Task: estimate the PBEsol result for B1 CaTe.
Answer: unit-cell volume (Z = 4) 249.7 Å³

Q: What does r2SCAN give for TaSmO4 (P2/c)?
A: The cell volume V is 154.4 Å³ and the number of formula units Z is 2.

Task: estimate the r2SCAN result for CsBa2InPa2O9 (Amm2).
Answer: volume of the conventional unit cell (30 atoms) 500.4 Å³

Task: estimate the r2SCAN+U result for PdMnF6 (R-3).
Answer: unit-cell volume (hexagonal axes, 24 atoms) 297.1 Å³

Task: estimate the r2SCAN+rVV10 result for PtCaSr (F-43m).
Answer: conventional cell volume 360.1 Å³ and number of formula units Z 4

Task: estimate the MACE-MPA-0 (machine-learned potential) result for Lu2ScNbO7 (Cm).
Answer: volume of the unit cell 341.1 Å³ and number of formula units Z 2

Q: What does MACE-MPA-0 (machine-learned potential) give for In4Al2N5As (Cm)?
A: The volume of the conventional unit cell (Z = 2) is 377.9 Å³ and the volume per atom is 15.75 Å³.

Task: estimate the SOGGA result for CoRhSrAs2 (I-4m2).
Answer: unit-cell volume 182.1 Å³ and number of formula units Z 2

Q: What does EAM (force field) give for AlCuTi (I4mm) (remark: doubtful: it relaxed to a cell whose proportions differ from the given one's by over 8%)?
A: The unit cell volume is 93.38 Å³ and the number of atoms in the cell is 6.

Task: estimate the SCAN result for NiMoHf2 (P4/mmm).
Answer: unit cell volume 66.31 Å³ and number of atoms in the cell 4

Task: estimate the MACE-MPA-0 (machine-learned potential) result for NiPtSi2 (Pmc2_1).
Answer: unit cell volume 109.7 Å³ and number of formula units Z 2

Task: estimate the PBEsol result for Al4NiCo2Ir (Pmm2).
Answer: conventional cell volume (Z = 1) 96.16 Å³

Task: estimate the PBEsol result for Cu3Ge (Pm-3m).
Answer: conventional cell volume 48.73 Å³, number of formula units Z 1 and volume per atom 12.18 Å³

Task: estimate the r2SCAN+D3(BJ)-ATM result for IrAgS2 (P-3m1).
Answer: cell volume V (4 atoms) 69.26 Å³

Task: estimate the r2SCAN+rVV10 result for RbGdSe2 (R-3m).
Answer: unit cell volume (hexagonal axes) 369.1 Å³, number of atoms in the cell 12 and volume per atom 30.76 Å³

Q: What does PBE give for WO2Cl2 (Fmm2)?
A: The volume of the conventional unit cell (20 atoms) is 478.6 Å³.

Task: estimate the r2SCAN+rVV10 result for Be3Zn4Se7 (R3).
Answer: volume of the conventional unit cell (hexagonal axes, 42 atoms) 840.4 Å³

Q: What does r2SCAN give for Ba2CaBiO6 (Fm-3m)?
A: The unit cell volume (40 atoms) is 648.0 Å³ and the volume per atom is 16.20 Å³.

Task: estimate the SevenNet-l3i5+D3(BJ) (machine-learned potential) result for Al2ScLaO6 (I-42m).
Answer: unit cell volume (Z = 2) 203.2 Å³

Task: estimate the PBE result for In2ScYN4 (Pmm2).
Answer: conventional cell volume (8 atoms) 104.5 Å³ and volume per atom 13.07 Å³

Task: estimate the r2SCAN result for Ti3Sb (Cmcm).
Answer: volume of the unit cell 283.7 Å³, number of formula units Z 4 and volume per atom 17.73 Å³

Q: What does r2SCAN+rVV10 give for SnHgK2Te2Se2 (Fmm2)?
A: The cell volume V (Z = 4) is 998.4 Å³.

Task: estimate the r2SCAN result for MoW4Nb5 (P4/mmm).
Answer: conventional cell volume (10 atoms) 167.9 Å³ and volume per atom 16.79 Å³

Q: What does r2SCAN give for Cu4YSi2 (Cmmm)?
A: The unit-cell volume is 202.0 Å³, the number of formula units Z is 2 and the volume per atom is 14.43 Å³.

Q: What does LDA give for AgLiH2 (I4_1/amd)?
A: The cell volume V is 136.9 Å³ and the number of formula units Z is 4.

Q: What does r2SCAN give for MgSiF6 (Pn-3)?
A: The volume of the conventional unit cell (32 atoms) is 369.9 Å³ and the volume per atom is 11.56 Å³.

Task: estimate the r2SCAN result for PtNpPH (P3m1).
Answer: unit cell volume (4 atoms) 61.00 Å³

Task: estimate the PBEsol result for Ru2Ir5Co5 (P3m1).
Answer: volume of the conventional unit cell (Z = 1) 151.1 Å³ and volume per atom 12.59 Å³

Q: What does PBEsol give for Pt6Hf4CdMg3 (Pm) (remark: doubtful: it relaxed to a cell whose proportions differ from the given one's by over 8%)?
A: The unit cell volume (14 atoms) is 257.7 Å³ and the volume per atom is 18.41 Å³.

Task: estimate the SevenNet-0 (machine-learned potential) result for PrTeCl (P4/nmm).
Answer: unit-cell volume (6 atoms) 169.2 Å³ and volume per atom 28.19 Å³

Q: What does PET-MAD-S 1.6 (machine-learned potential) give for scrutinyite (PbO2)?
A: The unit cell volume is 165.2 Å³ and the number of formula units Z is 4.

Task: estimate the HSE06 result for Ga3CuPt2Mg3 (P-62m).
Answer: conventional cell volume (9 atoms) 148.5 Å³ and volume per atom 16.51 Å³